| compound | space group | theory | remark | result |
|---|---|---|---|---|
| CaMgSe2 | Cmcm | r²SCAN+rVV10 shifted to the HSE06 gap | - | onset of direct absorption at 1 per μm 3.35 eV; calculated onset above band gap 0.16 eV; onset of direct absorption at 10 per μm 4.13 eV; direct absorption at 589 nm 0.00 per μm; efficiency of an ideal solar cell 0.5 μm thick by direct absorption 2.1 % |
| C₁₄H₁₂Br₂O₂ | C2/c, No. 15 | r²SCAN+rVV10 shifted to the HSE06 gap | - | onset of direct absorption at 1 per μm 4.87 eV; calculated onset above band gap 0.01 eV; onset of direct absorption at 10 per μm 4.93 eV; direct absorption at 589 nm 0.00 per μm; efficiency of an ideal solar cell 0.5 μm thick by direct absorption 0.0 % |
| C₅H₉ErN₂O₈ | C222₁, No. 20 | r²SCAN+rVV10 shifted to the HSE06 gap | 4f levels left out | onset of direct absorption at 1 per μm 6.43 eV; calculated onset above band gap 0.09 eV; onset of direct absorption at 10 per μm 6.78 eV; direct absorption at 589 nm 0.00 per μm; efficiency of an ideal solar cell 0.5 μm thick by direct absorption 0.0 % |
| C16H14OS | Pc | r²SCAN+rVV10 shifted to the HSE06 gap | - | onset of direct absorption at 1 per μm 4.29 eV; calculated onset above band gap 0.02 eV; onset of direct absorption at 10 per μm 4.33 eV; direct absorption at 589 nm 0.00 per μm; efficiency of an ideal solar cell 0.5 μm thick by direct absorption 0.0 % |
| 2H β-CuSCN | - | r²SCAN shifted to the HSE06 gap | - | onset of direct absorption at 1 per μm 3.79 eV; calculated onset above band gap 0.60 eV; onset of direct absorption at 10 per μm 4.24 eV; direct absorption at 589 nm 0.00 per μm; efficiency of an ideal solar cell 0.5 μm thick by direct absorption 0.2 % |
| Na₂Yb₂B₂TeO₁₀ | P2₁/c, No. 14 | r²SCAN shifted to the HSE06 gap | - | onset of direct absorption at 1 per μm 4.86 eV; calculated onset above band gap 0.01 eV; onset of direct absorption at 10 per μm 5.58 eV; direct absorption at 589 nm 0.00 per μm; efficiency of an ideal solar cell 0.5 μm thick by direct absorption 0.0 % |
| NiSO₄ | Pnma, No. 62 | r²SCAN+U shifted to the HSE06 gap | - | onset of direct absorption at 1 per μm 5.20 eV; calculated onset above band gap 0.03 eV; onset of direct absorption at 10 per μm 5.77 eV; direct absorption at 589 nm 0.00 per μm; efficiency of an ideal solar cell 0.5 μm thick by direct absorption 0.0 % |
| BaCdV₂O₇ | Pnma, No. 62 | r²SCAN shifted to the HSE06 gap | - | onset of direct absorption at 1 per μm 4.74 eV; calculated onset above band gap 0.02 eV; onset of direct absorption at 10 per μm 5.05 eV; direct absorption at 589 nm 0.00 per μm; efficiency of an ideal solar cell 0.5 μm thick by direct absorption 0.0 % |
| Na2Mo2O7 | P-1 | r²SCAN shifted to the HSE06 gap | - | onset of direct absorption at 1 per μm 5.34 eV; calculated onset above band gap 0.08 eV; onset of direct absorption at 10 per μm 5.43 eV; direct absorption at 589 nm 0.00 per μm; efficiency of an ideal solar cell 0.5 μm thick by direct absorption 0.0 % |
| C₁₄H₁₁O₄Rb | C2/c, No. 15 | r²SCAN+rVV10 shifted to the HSE06 gap | - | onset of direct absorption at 1 per μm 4.73 eV; calculated onset above band gap 0.12 eV; onset of direct absorption at 10 per μm 4.93 eV; direct absorption at 589 nm 0.00 per μm; efficiency of an ideal solar cell 0.5 μm thick by direct absorption 0.0 % |
| C₁₄H₂₁BrO₃ | P2₁, No. 4 | r²SCAN+rVV10 shifted to the HSE06 gap | - | onset of direct absorption at 1 per μm 6.02 eV; calculated onset above band gap 0.28 eV; onset of direct absorption at 10 per μm 7.18 eV; direct absorption at 589 nm 0.00 per μm; efficiency of an ideal solar cell 0.5 μm thick by direct absorption 0.0 % |
| K₂B₄O₅(OH)₄ | Pbcn, No. 60 | r²SCAN shifted to the HSE06 gap | - | onset of direct absorption at 1 per μm 7.40 eV; calculated onset above band gap 0.37 eV; onset of direct absorption at 10 per μm 9.19 eV; direct absorption at 589 nm 0.00 per μm; efficiency of an ideal solar cell 0.5 μm thick by direct absorption 0.0 % |
| Cs₂NaHoI₆ | I4/m, No. 87 | r²SCAN+rVV10 shifted to the HSE06 gap | 4f levels left out | onset of direct absorption at 1 per μm 4.55 eV; calculated onset above band gap 0.10 eV; onset of direct absorption at 10 per μm 4.69 eV; direct absorption at 589 nm 0.00 per μm; efficiency of an ideal solar cell 0.5 μm thick by direct absorption 0.0 % |
| C6H5N3O2 | P212121 | r²SCAN+rVV10 shifted to the HSE06 gap | - | onset of direct absorption at 1 per μm 2.84 eV; calculated onset above band gap 0.24 eV; onset of direct absorption at 10 per μm 2.84 eV; direct absorption at 589 nm 0.00 per μm |
| Li₁₂UN₆ | R3̄, No. 148 | r²SCAN shifted to the HSE06 gap | - | onset of direct absorption at 1 per μm 2.90 eV; calculated onset above band gap 0.29 eV; onset of direct absorption at 10 per μm 3.22 eV; direct absorption at 589 nm 0.00 per μm; efficiency of an ideal solar cell 0.5 μm thick by direct absorption 5.1 % |
| Mg6ZnCoO8 | P4/mmm | r²SCAN+U shifted to the HSE06 gap | - | onset of direct absorption at 1 per μm 4.77 eV; calculated onset above band gap 0.33 eV; onset of direct absorption at 10 per μm 5.87 eV; direct absorption at 589 nm 0.00 per μm; efficiency of an ideal solar cell 0.5 μm thick by direct absorption 0.0 % |